Computed values

At the r2SCAN meta-GGA level, a single nickel impurity atom in fcc aluminum (remark: it replaces Al) shows a solution enthalpy referenced to the pure solute element of -0.81 eV, a dissolution energy at saturation of 0.84 eV and a solute relaxation volume of -9.1 Å³ per solute atom.

At the r2SCAN meta-GGA level, a single vanadium impurity atom in cubic MnGa4 in Im-3m (remark: it replaces Mn; with a chemical potential of -0.7 eV for the replaced atom) shows a solution enthalpy referenced to the pure solute element of -0.95 eV.

According to r2SCAN meta-GGA, a single silver impurity atom in GdFeO3-type SRO (remark: it replaces Sr; with a chemical potential of -5.52 eV for the replaced atom) has a solution enthalpy referenced to the pure solute element of 0.81 eV.

At the r2SCAN meta-GGA level, a dilute Zr solute on Mo's site in Mo2N in I41/amd (remark: with a chemical potential of 0.0 eV for the replaced atom) shows a solution enthalpy referenced to the pure solute element of -1.85 eV.

According to r2SCAN meta-GGA, a single tin impurity atom in rhombohedral YNi12B6 in R-3m (remark: it replaces Ni; with a chemical potential of -0.29 eV for the replaced atom) has a solution enthalpy referenced to the pure solute element of 1.59 eV.

At the r2SCAN meta-GGA level, dilute substitutional titanium on the niobium site (Ti_Nb) in Nb2CS MAX phase in P63/mmc (remark: with a chemical potential of -0.28 eV for the replaced atom) shows a solution enthalpy referenced to the pure solute element of -1.45 eV.

At the r2SCAN meta-GGA level, a single tellurium impurity atom in orthorhombic RuB2 (ruthenium diboride) in Pmmn (remark: it replaces B; with a chemical potential of -0.09 eV for the replaced atom) shows a solution enthalpy referenced to the pure solute element of 7.01 eV.

According to r2SCAN meta-GGA, dilute substitutional vanadium on the tungsten site in hexagonal tungsten mononitride in P-6m2 (remark: with a chemical potential of 0.0 eV for the replaced atom) has a solution enthalpy referenced to the pure solute element of -2.89 eV.